Formula, Space group, Functional, Result
ZrAl3-type Pd3In, I4/mmm, r²SCAN, upper limit of the phonon spectrum 203 1/cm; DOS-weighted average phonon frequency ω_av 129 1/cm; Debye temperature from the mean phonon frequency 248 K; largest phonon band gap 0 1/cm; zero-point vibrational energy 24.1 meV/atom; heat capacity per unit mass at constant volume and 298 K 0.222 J/(g K)
hexagonal Ti (titanium), P6/mmm, r²SCAN, "optical dielectric constant (real part, 633 nm) 1.3; ε″(633 nm) 30"